DFT results

PtCo4Ni3 (Pmm2) (+1% biaxial strain in the (010) plane) was studied in DFT-PBEsol, where its longest Pt bond length in the first coordination shell equals 2.619 Å and its out-of-plane strain ε⊥ for the (010) orientation equals -1.230 %.